DFT results

Within DFT-r2SCAN, K3Cu2Br6 (I4/mmm) is found to have a unit-cell volume of 656.7 Å³, a number of formula units Z of 2 and a volume per atom of 29.85 Å³.
Within SevenNet-0 (machine-learned potential), double perovskite La2MgO6Ti is found to have a unit-cell volume of 250.3 Å³ and a number of atoms in the cell of 20.
rhombohedral Li16N8OTa2 (R-3) was studied in DFT-PBE, where its unit-cell volume (hexagonal axes) equals 789.0 Å³, its number of formula units Z equals 3 and its volume per atom equals 9.740 Å³.
Within DFT-HSE06, BaGe2O5 (Pbam) is found to have a unit-cell volume of 401.9 Å³, a number of formula units Z of 4 and a volume per atom of 12.56 Å³.
Within DFT-r2SCAN, orthorhombic lithium palladium silicide Li2Pd5Si (Pbam) is found to have a unit-cell volume (Z = 2) of 215.8 Å³.
monoclinic barium palladium silicide BaPd5Si12 (C2/m) was studied in DFT-r2SCAN, where its unit-cell volume equals 1231 Å³ and its number of formula units Z equals 4.
chalcopyrite CdGeAs2 (I-42d) was studied in PBEsol+D3(BJ), where its unit-cell volume (16 atoms) equals 389.9 Å³ and its volume per atom equals 24.37 Å³.
Within DFT-PBEsol, hexagonal Y-Zr compound YZr (P-6m2) is found to have a unit-cell volume (Z = 1) of 52.07 Å³.
trigonal hafnium titanium zirconium nitride HfTi2ZrN4 (P3m1) was studied in revTPSS, where its unit-cell volume equals 85.46 Å³ and its number of atoms in the cell equals 8.
Ni2AuAl (P4/mmm) was studied in MS1, where its unit-cell volume equals 50.53 Å³ and its number of atoms in the cell equals 4.
PuO2(SO4) (P21/c) was studied in r2SCAN+U, where its unit-cell volume equals 524.5 Å³ and its number of formula units Z equals 4.
Within HSE12, trigonal Al-Pt compound Al3Pt2 (P-3m1) is found to have a unit-cell volume (5 atoms) of 79.25 Å³.
SrO4 (C2/c) was studied in DFT (LDA), where its unit-cell volume (20 atoms) equals 229.9 Å³.
Within PBE0, tetragonal gold aluminum telluride AuAlTe2 (I-42d) is found to have a unit-cell volume of 478.2 Å³ and a number of formula units Z of 4.
Within DFT-PBEsol, tetragonal Ta-Rh-Cu compound TaRhCu2 (I4/mmm) is found to have a unit-cell volume (8 atoms) of 107.5 Å³ and a volume per atom of 13.43 Å³.
Within DFT-HSE06, In4S3Se3 (C2) is found to have a unit-cell volume (20 atoms) of 477.7 Å³.
Within SevenNet-l3i5 (machine-learned potential), trigonal hafnium titanium carbide Hf2TiC3 (P-3m1) is found to have a unit-cell volume (6 atoms) of 70.81 Å³ and a volume per atom of 11.80 Å³.
Within WC, cubic Hf-Cu-Ir compound Hf2CuIr (Fm-3m) is found to have a unit-cell volume (16 atoms) of 270.8 Å³.
monoclinic lithium scandium oxide LiSc2O3 (C2/m) was studied in DFT-r2SCAN, where its unit-cell volume (24 atoms) equals 247.0 Å³.
hexagonal ordered In0.5Ga0.5S (P-6m2) was studied in PBE+D3(BJ), where its unit-cell volume equals 190.0 Å³ and its number of atoms in the cell equals 8.
Within DFT-PBEsol, orthorhombic Sc-Ti compound ScTi3 (Cmcm) is found to have a unit-cell volume (Z = 4) of 288.5 Å³ and a volume per atom of 18.03 Å³.
rhombohedral AsCsNiO4 (R-3) was studied in r2SCAN+U, where its unit-cell volume (hexagonal axes, Z = 6) equals 693.8 Å³.
Within DFT-HSE06, cubic cesium potassium copper fluoride Cs2KCuF6 (Fm-3m) is found to have a unit-cell volume of 735.4 Å³, a number of atoms in the cell of 40 and a volume per atom of 18.38 Å³.
Within DFT-r2SCAN, orthorhombic O2Si (Pccn) is found to have a unit-cell volume of 326.5 Å³ and a number of formula units Z of 8.
hexagonal zirconium vanadium phosphide Zr2V12P7 (P-6) was studied in DFT-r2SCAN, where its unit-cell volume (Z = 1) equals 281.6 Å³ and its volume per atom equals 13.41 Å³.
tetragonal calcium ruthenium iron phosphide CaRuFeP2 (I-4m2) was studied in MS-B86bl, where its unit-cell volume equals 154.8 Å³, its number of atoms in the cell equals 10 and its volume per atom equals 15.48 Å³.
wurtzite GaAs (P63mc) was studied in DFT-PBEsol, where its unit-cell volume (Z = 2) equals 90.76 Å³.
Within DFT-PBEsol, CaCdAg4 (F-43m) is found to have a unit-cell volume (24 atoms) of 473.0 Å³.
rhombohedral La-Co-Bi compound La3CoBi (R-3m) was studied in DFT-r2SCAN, where its unit-cell volume (hexagonal axes) equals 450.8 Å³ and its number of atoms in the cell equals 15.
Within DFT-r2SCAN, orthorhombic Mn-Rh-Zn compound MnRhZn4 (Immm) is found to have a unit-cell volume of 164.9 Å³, a number of atoms in the cell of 12 and a volume per atom of 13.74 Å³.
Within MACE-MPA-0 (machine-learned potential), monoclinic SbSc4SnTe2 (P2/m) is found to have a unit-cell volume of 206.1 Å³ and a number of formula units Z of 1.
Within PBE+D3(BJ), Hf4S4Te3Se (Cm) is found to have a unit-cell volume of 613.2 Å³ and a number of formula units Z of 2.